First-principles data

Crystal  Symmetry  Method  Result
La2Pd4AuZn3  P-4m2  r2SCAN  La-site Vzz 2.64 ×10²¹ V/m²; asymmetry parameter of the electric field gradient at La 0.48; La quadrupolar coupling constant CQ (absolute value) 13.2 MHz; highest nuclear quadrupole resonance frequency of lanthanum 2.76 MHz
Ca2Fe2C3  C2/m  r2SCAN  Ca-site Vzz 2.36 ×10²¹ V/m²; asymmetry parameter of the electric field gradient at Ca 0.58; Ca quadrupolar coupling constant CQ (absolute value) 2.33 MHz; highest nuclear quadrupole resonance frequency of calcium 0.482 MHz; Fe-site Vzz -3.36 ×10²¹ V/m²; asymmetry parameter of the electric field gradient at Fe 0.55
Bi3O3S  R-3  r2SCAN  Bi-site Vzz -37.6 ×10²¹ V/m²; asymmetry parameter of the electric field gradient at Bi 0.66; Bi quadrupolar coupling constant CQ (absolute value) 384 MHz; highest nuclear quadrupole resonance frequency of bismuth 61.7 MHz; O-site Vzz -6.11 ×10²¹ V/m²; asymmetry parameter of the electric field gradient at O 0.41
LaBiAl2O6  Imm2  r2SCAN  La-site Vzz -4.90 ×10²¹ V/m²; asymmetry parameter of the electric field gradient at La 0.62; La quadrupolar coupling constant CQ (absolute value) 24.4 MHz; highest nuclear quadrupole resonance frequency of lanthanum 5.02 MHz; Bi-site Vzz -14.9 ×10²¹ V/m²; asymmetry parameter of the electric field gradient at Bi 0.96
ScZrAu2Ga2  P-6m2  r2SCAN  Sc-site Vzz -1.77 ×10²¹ V/m²; asymmetry parameter of the electric field gradient at Sc 0.00; Sc quadrupolar coupling constant CQ (absolute value) 9.42 MHz; highest nuclear quadrupole resonance frequency of scandium 2.02 MHz; Zr-site Vzz -4.93 ×10²¹ V/m²; asymmetry parameter of the electric field gradient at Zr 0.00
Sr2SnIrO6  P21/c  r2SCAN  Sr-site Vzz 5.02 ×10²¹ V/m²; asymmetry parameter of the electric field gradient at Sr 0.85; Sr quadrupolar coupling constant CQ (absolute value) 37.1 MHz; highest nuclear quadrupole resonance frequency of strontium 5.80 MHz; Sn-site Vzz -4.68 ×10²¹ V/m²; asymmetry parameter of the electric field gradient at Sn 0.30
TiAu4Zn  C2/m  r2SCAN  Ti-site Vzz 1.98 ×10²¹ V/m²; asymmetry parameter of the electric field gradient at Ti 0.17; Ti quadrupolar coupling constant CQ (absolute value) 11.8 MHz; highest nuclear quadrupole resonance frequency of titanium 2.52 MHz; Zn-site Vzz -2.03 ×10²¹ V/m²; asymmetry parameter of the electric field gradient at Zn 0.18
Ca2PN3  Cmce  r2SCAN  P-site Vzz -5.08 ×10²¹ V/m²; asymmetry parameter of the electric field gradient at P 0.59
Sc4NiCu2Ga  R-3m  r2SCAN  Ni-site Vzz 0.98 ×10²¹ V/m²; asymmetry parameter of the electric field gradient at Ni 0.00; Ni quadrupolar coupling constant CQ (absolute value) 3.84 MHz; highest nuclear quadrupole resonance frequency of nickel 1.92 MHz; Cu-site Vzz -0.02 ×10²¹ V/m²; Ga-site Vzz -1.47 ×10²¹ V/m²
Y10Sn3Te3  P-62m  r2SCAN  Sn-site Vzz 7.88 ×10²¹ V/m²; asymmetry parameter of the electric field gradient at Sn 0.32; Te-site Vzz 2.02 ×10²¹ V/m²; asymmetry parameter of the electric field gradient at Te 0.88
Ba4SrAu2  Ima2  r2SCAN  Sr-site Vzz 2.78 ×10²¹ V/m²; asymmetry parameter of the electric field gradient at Sr 0.78; Sr quadrupolar coupling constant CQ (absolute value) 20.5 MHz; highest nuclear quadrupole resonance frequency of strontium 3.25 MHz
TiNbPd2  P4/mmm  r2SCAN  Nb-site Vzz -0.69 ×10²¹ V/m²; asymmetry parameter of the electric field gradient at Nb 0.00; Nb quadrupolar coupling constant CQ (absolute value) 5.35 MHz; highest nuclear quadrupole resonance frequency of niobium 0.891 MHz; Pd-site Vzz -0.39 ×10²¹ V/m²; asymmetry parameter of the electric field gradient at Pd 0.00
Hf3TaZn2  P4/mmm  r2SCAN  Ta-site Vzz 17.4 ×10²¹ V/m²; asymmetry parameter of the electric field gradient at Ta 0.00; Ta quadrupolar coupling constant CQ (absolute value) 1330 MHz; highest nuclear quadrupole resonance frequency of tantalum 285 MHz; Zn-site Vzz -0.19 ×10²¹ V/m²; asymmetry parameter of the electric field gradient at Zn 0.00
CsRbAuSb  P21/m  r2SCAN+rVV10  Cs-site Vzz -6.20 ×10²¹ V/m²; asymmetry parameter of the electric field gradient at Cs 0.70; Cs quadrupolar coupling constant CQ (absolute value) 0.514 MHz; highest nuclear quadrupole resonance frequency of cesium 0.105 MHz; Rb-site Vzz 0.53 ×10²¹ V/m²; asymmetry parameter of the electric field gradient at Rb 0.50
Au2GaBi  R-3m  r2SCAN  Ga-site Vzz 9.59 ×10²¹ V/m²; asymmetry parameter of the electric field gradient at Ga 0.00; Ga quadrupolar coupling constant CQ (absolute value) 39.7 MHz; highest nuclear quadrupole resonance frequency of gallium 19.8 MHz; Bi-site Vzz 6.21 ×10²¹ V/m²; asymmetry parameter of the electric field gradient at Bi 0.00
YTiO3Br  C2/m  r2SCAN  Br-site Vzz -3.44 ×10²¹ V/m²; asymmetry parameter of the electric field gradient at Br 0.88; Br quadrupolar coupling constant CQ (absolute value) 25.7 MHz; highest nuclear quadrupole resonance frequency of bromine 14.4 MHz